{"compound": "Rb2MnZrS4", "space_group": "Fddd", "method": "r²SCAN+rVV10", "nearest-neighbour Zr–S distance [Å]": 2.40, "nearest-neighbour Mn–S distance [Å]": 2.41, "nearest-neighbour Rb–S distance [Å]": 3.58}
{"compound": "Na4SrBr6", "space_group": "Cmcm", "method": "r²SCAN+rVV10", "nearest-neighbour Na–Br distance [Å]": 2.88, "nearest-neighbour Sr–Br distance [Å]": 3.04}
{"compound": "ScZn11", "space_group": "I41/amd", "method": "r²SCAN", "minimum Zn–Zn interatomic distance [Å]": 2.50, "nearest-neighbour Sc–Zn distance [Å]": 3.16}
{"compound": "Sc3Fe7Ga2", "space_group": "R-3m", "method": "r²SCAN", "minimum Fe–Fe interatomic distance [Å]": 2.45, "nearest-neighbour Fe–Ga distance [Å]": 2.48, "nearest-neighbour Sc–Fe distance [Å]": 2.87, "nearest-neighbour Sc–Ga distance [Å]": 2.91}
{"compound": "Hf5SnSb2", "space_group": "I4/mcm", "method": "r²SCAN", "minimum Hf–Hf interatomic distance [Å]": 2.83, "minimum Sn–Sn interatomic distance [Å]": 2.83, "nearest-neighbour Hf–Sb distance [Å]": 2.92}
{"compound": "C17H13F4NO", "space_group": "P-1", "method": "r²SCAN+rVV10", "nearest-neighbour C–H distance [Å]": 1.08, "nearest-neighbour C–N distance [Å]": 1.28, "nearest-neighbour C–F distance [Å]": 1.35, "nearest-neighbour C–O distance [Å]": 1.35, "minimum C–C interatomic distance [Å]": 1.38}
{"compound": "Fr6ICl5", "space_group": "C2/m", "method": "r²SCAN+rVV10", "nearest-neighbour Fr–Cl distance [Å]": 3.43, "nearest-neighbour Fr–I distance [Å]": 3.78}
{"compound": "Mg3Ga8Al3", "space_group": "Immm", "method": "r²SCAN", "minimum Ga–Ga interatomic distance [Å]": 2.53, "nearest-neighbour Ga–Al distance [Å]": 2.67, "nearest-neighbour Mg–Ga distance [Å]": 3.01}
{"compound": "BeAlH5", "space_group": "P21", "method": "r²SCAN", "nearest-neighbour Be–H distance [Å]": 1.43, "nearest-neighbour Al–H distance [Å]": 1.69}
{"compound": "U20Si16C3", "space_group": "P6/mmm", "method": "r²SCAN", "nearest-neighbour U–C distance [Å]": 2.31, "minimum Si–Si interatomic distance [Å]": 2.35, "nearest-neighbour U–Si distance [Å]": 2.90}
{"compound": "UScPt6", "space_group": "P4/mmm", "method": "r²SCAN", "minimum Pt–Pt interatomic distance [Å]": 2.83, "nearest-neighbour Sc–Pt distance [Å]": 2.86, "nearest-neighbour U–Pt distance [Å]": 2.87}
{"compound": "Mo2Ga", "space_group": "I4/mmm", "method": "r²SCAN", "minimum Mo–Mo interatomic distance [Å]": 2.66, "nearest-neighbour Mo–Ga distance [Å]": 2.75}
{"compound": "Li2PbThS4", "space_group": "P2/m", "method": "r²SCAN", "nearest-neighbour Li–S distance [Å]": 2.71, "nearest-neighbour Th–S distance [Å]": 2.75, "nearest-neighbour Pb–S distance [Å]": 2.93}
{"compound": "TiCoRuGe", "space_group": "F-43m", "method": "r²SCAN", "nearest-neighbour Co–Ge distance [Å]": 2.58, "nearest-neighbour Ti–Co distance [Å]": 2.58, "nearest-neighbour Ti–Ru distance [Å]": 2.58}
{"compound": "PuOBr", "space_group": "P4/nmm", "method": "r²SCAN+U", "nearest-neighbour Pu–O distance [Å]": 2.34, "nearest-neighbour Pu–Br distance [Å]": 3.23}
{"compound": "Rb4Ta2S11", "space_group": "Pca21", "method": "r²SCAN+rVV10", "minimum S–S interatomic distance [Å]": 2.07, "nearest-neighbour Ta–S distance [Å]": 2.24, "nearest-neighbour Rb–S distance [Å]": 3.19}